Computed values

Calculations on Ti3Nb2Mo in P21/m with DFT (r2SCAN) yield an ω_log (r2SCAN) of 16.1 meV, a defect-free London length λL with the r2SCAN functional of 74 nm, an intrinsic coherence length ξ0 from r²SCAN of 32 nm, a r2SCAN superconducting gap anisotropy on the Fermi surface of 27 % and a λ⟨ω²⟩ (r2SCAN) of 276 meV².